First-principles data

formula	space group	functional	remark	result
Ag2HgS2Se2Sn	C2	PET-OMat-S (machine-learned potential)	-	cell volume 869.1 Å³; number of atoms in the cell 32; volume per atom 27.16 Å³
Fe2CoNi	Pmmm	PET-OMat-S (machine-learned potential)	-	cell volume (4 atoms) 45.03 Å³
AgAl3S5	P1	r²SCAN+rVV10	-	cell volume (Z = 2) 381.1 Å³; volume per atom 21.17 Å³
FrSb2	C2/m	r²SCAN+rVV10	-	cell volume (Z = 4) 533.0 Å³
CoHf2Se6	P-3m1	optB86b-vdW	-	cell volume 405.7 Å³; number of atoms in the cell 18; volume per atom 22.54 Å³
PbMnC2O6	R-3m	SevenNet-l3i5 (machine-learned potential)	-	cell volume (hexagonal axes, Z = 3) 385.9 Å³
FeNi2Pt2Y	Amm2	SevenNet-0 (machine-learned potential)	-	cell volume 190.7 Å³; number of formula units Z 2; volume per atom 15.89 Å³
Ga2Ho3Mn3Si	P-62m	r2SCAN meta-GGA	-	cell volume (9 atoms) 176.9 Å³
NbSi5C6	P3m1	PET-OMat-S (machine-learned potential)	-	cell volume 133.6 Å³; number of formula units Z 1; volume per atom 11.13 Å³
U2Mo	I4/mmm	HSE03	-	cell volume 110.4 Å³; number of formula units Z 2; volume per atom 18.40 Å³
LaScTl9Y	P3m1	DFT (PBEsol)	-	cell volume 309.4 Å³; number of formula units Z 1
SrLaO2Br	Cmcm	r2SCAN meta-GGA	-	cell volume 457.4 Å³; number of formula units Z 4; volume per atom 22.87 Å³
FeLaO3	R-3c	DFT (PBEsol)	-	cell volume (hexagonal axes) 335.7 Å³; number of formula units Z 6; volume per atom 11.19 Å³
Ag2BiLi	Fm-3m	SevenNet-l3i5 (machine-learned potential)	-	cell volume (Z = 4) 333.6 Å³
BaCaO6Zr2	Cmmm	DFT (PBE)	-	cell volume 292.5 Å³; number of atoms in the cell 20
GeO4Sn	Cmmm	HSE06 hybrid DFT	-	cell volume 127.5 Å³; number of formula units Z 2
In2NP	P-4m2	DFT (PBEsol)	-	cell volume 80.08 Å³; number of formula units Z 1
CuEr3S7Si	P6_3	r2SCAN meta-GGA	-	cell volume 470.2 Å³; number of atoms in the cell 24
Bi3S3Sb	P2_1/m	PET-MAD-S 1.6 (machine-learned potential)	-	cell volume 432.7 Å³; number of atoms in the cell 14
O6Si2Zr	C222	PBEsol+U	-	cell volume 308.2 Å³; number of atoms in the cell 18
AgAuMg2	Fm-3m	PET-OMAD-S (machine-learned potential)	-	cell volume (Z = 4) 277.8 Å³
AlMn2Nb2	C2/m	DFT (PBEsol)	-	cell volume (Z = 10) 699.0 Å³; volume per atom 13.98 Å³
Pb5S5SeSn	P3m1	AM05	-	cell volume 310.9 Å³; number of formula units Z 1; volume per atom 25.91 Å³
LiP	P21/c	r²SCAN+rVV10	-	cell volume (16 atoms) 247.6 Å³
Hf3ZrC3O	Pmmm	DFT (PBE)	-	cell volume (Z = 1) 100.1 Å³
cubic perovskite CaFeO3	Pm-3m	rVV10+U	-	cell volume (5 atoms) 56.21 Å³
B4Ir3La2Rh2	Fmmm	r2SCAN meta-GGA	-	cell volume (Z = 4) 632.3 Å³
C2GeW4Zn	P-6m2	DFT-LDA	-	cell volume 101.9 Å³; number of atoms in the cell 8; volume per atom 12.74 Å³
HfPdS6Zr	P1	rev-vdW-DF2	-	cell volume 181.6 Å³; number of formula units Z 1; volume per atom 20.18 Å³
cubic Laves phase LaAl2	Fd-3m	DFT (PBEsol)	-	cell volume 523.6 Å³; number of formula units Z 8
CdGe2Na2Se6	Cc	revPBE	it relaxed far from the starting structure	cell volume (Z = 4) 1462 Å³
HfNbO4	P-4m2	PET-OMAD-S (machine-learned potential)	-	cell volume 63.32 Å³; number of atoms in the cell 6